Crystal; Symmetry; Case; Method; Remark; Result
Rb2Li2SiO4; P-1; N(O), Wyckoff position 2i (0.14, 0.36, 0.61); DD-RSH-CAM; -; "(2+/1+) CTL above the VBM 2.31 eV; (2+/1+) CTL below the CBM 5.93 eV; (1+/0) CTL above the VBM 2.64 eV; donor ionization energy (1+/0) 5.59 eV; acceptor ionization energy (0/1-) 4.85 eV; (0/1-) CTL below the CBM 3.38 eV"
BaGa2Si2O8; C2/c; Si(Ga), 8f position, fractional coordinates 0.08, 0.12, 0.53, synthesis conditions most favouring the defect; r2SCAN with HSE06 band edges; further charges may be stable; formation energy for EF in the middle of the band gap -1.21 eV
alpha-Zr(SO4)2; -; p-type carriers; HSE06 + SOC; The holes are so heavy that they may hop rather than move in bands, which the calculation assumes; "Seebeck coefficient S at T = 600 K and doping concentration 1e+18 cm⁻³ 828 uV/K; Seebeck coefficient S at T = 600 K and doping concentration 1e+19 cm⁻³ 630 uV/K; Seebeck coefficient S at T = 600 K and doping concentration 1e+20 cm⁻³ 432 uV/K; Seebeck coefficient S at T = 600 K and doping concentration 1e+21 cm⁻³ 235 uV/K"
MgLaIrGe2; I-4m2; -; DFT-PBEsol; -; "softest optical mode frequency at q = 0 (negative if unstable) 91.96 cm⁻¹; phonon-limited in-plane resistivity ρab at 300 K 33.42 μΩ-cm; c-axis resistivity due to electron-phonon scattering at 300 K 30.00 μΩ-cm; total EPC strength λ 0.271; conduction-electron mean free path at 300 K 7.381 nm"
calcium manganese oxide Ca4Mn4O11; P21; -; r2SCAN+U shifted to the HSE06 gap; -; "refractive index along the a axis at 589 nm 2.54; c-axis refractive index at 589 nm 2.61; index of refraction along b at a wavelength of 589 nm 2.65"
cesium yttrium vanadium bromide CsYVBr6; P312; -; r2SCAN+U+rVV10; -; "effective density of states at the valence band edge at 300 K 1.2e+21 per cm³; spacing between the uppermost valence band and the next one of like spin 0.00 eV; absolute VBM↑–VBM↓ separation 1.63 eV"
iron aluminum silicide Fe5Al2Si; I4/mmm; -; DFT (r2SCAN); -; "crystal density 6.33 g/cm3; energy relative to competing phases 85 meV/atom; cohesive energy 4.56 eV per atom; electronic DOS g(EF) 0.50 per eV per atom"
RuNi3Pt2 intermetallic; P3m1; with the lattice vectors of RuNi3Cu2; DFT-PBEsol; -; "average distance from each atom to its closest neighbor 2.417 Å; mean Pt-site bond distance (CN = 12) 2.611 Å"
ordered Sn0.75Si0.25O2; C222; -; hybrid DFT (HSE06); -; average electron effective mass 0.29 m_e
RbSiH; P21/m; -; r2SCAN+rVV10; -; "Vzz(Rb) 3.39 ×10²¹ V/m²; Rb-site field-gradient asymmetry parameter 0.53; size of the Rb NMR quadrupolar coupling CQ 10.9 MHz; position of the highest-frequency peak in the rubidium NQR spectrum 5.72 MHz; Vzz(Si) -3.38 ×10²¹ V/m²; Si-site field-gradient asymmetry parameter 0.46"
YSc2Mg intermetallic; I4/mmm; -; DFT (r2SCAN); -; magnetic moment 0.0 Bohr magnetons per atom
dysprosium beryllium chromium sulfide Dy3BeCrS7; P63; -; r2SCAN and HSE06; -; "maximum thickness-shear electromechanical coupling coefficient k² 1.9 %; maximum e31,f 0.52 C m⁻²; max. energy harvesting FoM 2.0 GPa"